Simulation summary

## Pnma Ca3SiO(110) on I4/mmm Bi2O2Se(112)
r2SCAN+rVV10 results
work of separation: 1.65 J/m²
shortest distance across: 2.26 Å
interface dipole: -1.04 eV

## Ba2OTe(001) (P4/nmm) on Cu2ZnSnS4(100) (I-4)
r2SCAN+rVV10 results
work of separation: 0.381 J/m²
shortest distance across: 2.51 Å
interface dipole: -1.26 eV

## Nb(110) (Im-3m) on Pd7Se2(001) (P21/c)
r2SCAN+rVV10 results
work of separation: 4.07 J/m²
shortest distance across: 2.56 Å
contact potential: -0.23 eV

## F-43m CdSe(110) on I41/amd CaCrO4(101)
r2SCAN+rVV10 results
work of separation: 0.32 J/m²
shortest distance across: 2.31 Å
interface dipole: 1.07 eV

## CuAl2(110) (I4/mcm) on YB6(111) (Pm-3m)
r2SCAN+rVV10 results
work of separation: 1.80 J/m²
shortest distance across: 2.16 Å
contact potential: 0.385 eV

## CaS(100) (Fm-3m) on ScF3(100) (Pm-3m)
r2SCAN+rVV10 results
work of separation: 0.868 J/m²
shortest distance across: 2.22 Å
interface dipole: -2.08 eV

## Fd-3m TiW(110) [bcc (110)] on P-4m2 AlGaAs2(112) [zincblende (110)]
r2SCAN+rVV10 results
remark: this method failed a lab check: work of separation
work of separation: 2.66 J/m²

## Fm-3m PrH2(111) on P21/m Ta2Se3(10-1)
r2SCAN+rVV10 results
work of separation: 1.23 J/m²
shortest distance across: 2.09 Å
contact potential: -1.76 eV

## SiO2(110) (I-42d) on ZnP2(001) (P43212)
r2SCAN+rVV10 results
work of separation: 1.79 J/m²
shortest distance across: 1.95 Å
interface dipole: 2.41 eV

## Bi(0001) deposited on VSi-terminated A15-structured V3Si(001)
r2SCAN+rVV10 results
work of separation: 1.87 J/m²
work of adhesion (at most twice the metal's surface energy): 0.62 J/m²
contact angle: 0 degrees
spacing: 2.02 Å

## TiO2(112) (I41/amd) on HfO2(100) (P42/nmc)
r2SCAN+rVV10 results
work of separation: 1.29 J/m²
shortest distance across: 1.73 Å
interface dipole: 0.94 eV

## ZrSi2(021) (Cmcm) on BaZnF4(010) (Cmc21)
r2SCAN+rVV10 results
remark: this method failed a lab check: work of separation
work of separation: 0.364 J/m²

## Fm-3m InTe(111) on Ccce AuSn4(001)
r2SCAN+rVV10 results
work of separation: 0.79 J/m²
shortest distance across: 2.79 Å
contact potential: -0.15 eV

## TiAl(001) (P4/mmm) on CrCl3(0001) (R-3)
r2SCAN+rVV10 results
remark: this method failed a lab check: work of separation
work of separation: 1.99 J/m²

## P-3m1 Ni2In3(01-11) on P4/nmm Ta2Se(001)
r2SCAN+rVV10 results
work of separation: 0.70 J/m²
shortest distance across: 2.47 Å
contact potential: 0.56 eV

## P-3m1 HfSe2(0001) on R-3m Ba3V2O8(0001)
r2SCAN+rVV10 results
work of separation: 0.266 J/m²
shortest distance across: 3.28 Å
interface dipole: 0.582 eV

## P4/mcc NbTe4(100) on Im-3m Ta(110)
r2SCAN+rVV10 results
work of separation: 2.28 J/m²
shortest distance across: 2.71 Å
contact potential: -0.134 eV

## Fm-3m Co(111) on P63/m Si3N4(0001)
r2SCAN+rVV10 results
remark: this method failed a lab check: work of separation
work of separation: 2.95 J/m²

## I4/mcm V5Si3(100) on P4/nmm LaSF(001)
r2SCAN+rVV10 results
remark: this method failed a lab check: work of separation
work of separation: 1.97 J/m²

## P-3m1 La2O3(0001) on Amm2 BaTiO3(100)
r2SCAN+rVV10 results
work of separation: 1.65 J/m²
shortest distance across: 1.91 Å
interface dipole: -1.40 eV

## Ni(111) deposited on cubic perovskite-structured KTaO3(110)
r2SCAN+rVV10 results
remark: this method failed a lab check: a work of adhesion's change between two substrates
work of separation: 1.11 J/m²
work of adhesion (at most twice the metal's surface energy): 1.11 J/m²
contact angle: 123 degrees

## Au(111) deposited on rock salt-structured MgO(110)
r2SCAN+rVV10 results
remark: this method failed a lab check: a work of adhesion's change between two substrates
work of separation: 1.28 J/m²
work of adhesion (at most twice the metal's surface energy): 1.28 J/m²
contact angle: 87 degrees
lab value: Au on MgO: work of adhesion = 0.67 J/m² ((100) face, solid metal particles, ultrahigh vacuum, HRTEM particle shape)

## WC(10-10) (P-6m2) on RuAl(110) (Pm-3m)
r2SCAN+rVV10 results
work of separation: 5.18 J/m²
shortest distance across: 1.94 Å
contact potential: 0.620 eV

## TaIr3(110) (Pm-3m) on BAs(110) (F-43m)
r2SCAN+rVV10 results
remark: this method failed a lab check: work of separation
work of separation: 3.93 J/m²

## Pmc21 AlGaN2(100) [wurtzite (11-20)] on Fdd2 TiP2S6(100)
r2SCAN+rVV10 results
work of separation: 0.64 J/m²
shortest distance across: 1.67 Å
interface dipole: -0.51 eV

## Pd(111) deposited on rhombohedral oxyfluoride-structured YOF(0001)
r2SCAN+rVV10 results
remark: this method failed a lab check: a work of adhesion's change between two substrates
work of separation: 0.600 J/m²
work of adhesion (at most twice the metal's surface energy): 0.596 J/m²
contact angle: 133 degrees

## CaF2(110) (Fm-3m) on GaP(110) (F-43m)
r2SCAN+rVV10 results
work of separation: 0.807 J/m²
shortest distance across: 2.03 Å
interface dipole: -2.68 eV

## Ta2O5(111) (C2/c) on RbLuO2(10-14) (R-3m)
r2SCAN+rVV10 results
work of separation: 1.44 J/m²
shortest distance across: 1.91 Å
interface dipole: 2.30 eV

## SrO(100) (Fm-3m) on ZnTiO3(10-14) (R-3), lattice match 2
r2SCAN+rVV10 results
work of separation: 0.792 J/m²
shortest distance across: 1.83 Å
interface dipole: -1.66 eV

## P63/mcm Ti5Si3(10-11) on Cmcm ZrSi2(021)
r2SCAN+rVV10 results
work of separation: 3.08 J/m²
shortest distance across: 2.30 Å
contact potential: -1.33 eV

## Pt2Si(101) (I4/mmm) on Ti5Al2C3(0001) (R-3m)
r2SCAN+rVV10 results
work of separation: 4.32 J/m²
shortest distance across: 2.46 Å
contact potential: 0.23 eV

## P21/c Sr2B2O5(001) on Pm-3m KMgF3(110)
r2SCAN+rVV10 results
work of separation: 1.24 J/m²
shortest distance across: 2.02 Å
interface dipole: -1.82 eV